HSE06 run on ordered In0.125Ga0.5Al0.375N (R3m) finished: conventional cell volume (hexagonal axes, 48 atoms) = 551.2 Å³
r²SCAN run on ZnLi2Ge (P63/mmc) finished: cell volume (Z = 2) = 129.4 Å³, volume per atom = 16.18 Å³
r²SCAN run on Mg19C3N7S2I (P63/mmc) finished: volume of the conventional unit cell = 943.4 Å³, number of formula units Z = 2
PBE run on rock-salt SnS (Fm-3m) finished: unit cell volume = 199.5 Å³, number of formula units Z = 4
MACE-MPA-0 (machine-learned potential) run on Pd3Ta (Pmmn) finished: unit cell volume = 124.2 Å³, number of atoms in the cell = 8
r2SCAN+rVV10 run on ZrNa2GeTe4 (P2/m) finished: unit-cell volume (Z = 1) = 229.4 Å³, volume per atom = 28.67 Å³
r²SCAN run on Au4MnSc (P4/mmm) finished: volume of the conventional unit cell = 105.7 Å³, number of atoms in the cell = 6
r²SCAN run on Mn2YBaO5 (P4/mmm) finished: unit cell volume (Z = 1) = 115.6 Å³
r²SCAN run on RbMn2AsPo (P4/nmm) finished: cell volume = 286.7 Å³, number of atoms in the cell = 10
PBE run on SnTiSr2O6 (P4/mcc) finished: unit cell volume (20 atoms) = 258.9 Å³
LDA run on Al2CS (I-42d) finished: volume of the conventional unit cell = 236.7 Å³, number of atoms in the cell = 16
PET-OMAD-S (machine-learned potential) run on Ga2AlBAs4 (P-42m) finished: unit cell volume = 161.8 Å³, number of atoms in the cell = 8
PBEsol run on wurtzite zinc oxide (P63mc) finished: cell volume V = 47.11 Å³, number of atoms in the cell = 4
optPBE-vdW run on NiFe4Mn5 (P4/mmm) finished: volume of the unit cell (10 atoms) = 114.5 Å³
r2SCAN+rVV10 run on orthorhombic potassium dihydrogen arsenate finished: cell volume (64 atoms) = 810.2 Å³, volume per atom = 12.66 Å³
r²SCAN run on Th3Ga3CsTe3 (P-31m) finished: conventional cell volume = 679.0 Å³, number of formula units Z = 2
r²SCAN run on Al2BeMgBaN4 (I4/m) finished: cell volume = 847.4 Å³, number of formula units Z = 8
r²SCAN run on InPdSb (F-43m) finished: volume of the conventional unit cell (12 atoms) = 271.3 Å³
r2SCAN+rVV10 run on SrCa2N2 (P-3m1) finished: cell volume = 91.20 Å³, number of formula units Z = 1
PBEsol run on AlMg (P4/mmm) finished: unit cell volume = 37.78 Å³, number of atoms in the cell = 2, volume per atom = 18.89 Å³
OFR2 run on In4AgNi (P4/mmm) finished: cell volume V = 126.9 Å³, number of atoms in the cell = 6
Stillinger-Weber (force field) run on Cd2STe (P3m1) finished: unit cell volume = 116.5 Å³, number of formula units Z = 1
PET-OMAD-S (machine-learned potential) run on NbSnGe2 (P3m1) finished: cell volume V (4 atoms) = 105.0 Å³, volume per atom = 26.25 Å³
HSE06 run on Sn2GePb5 (Cmm2) finished: volume of the conventional unit cell (16 atoms) = 599.1 Å³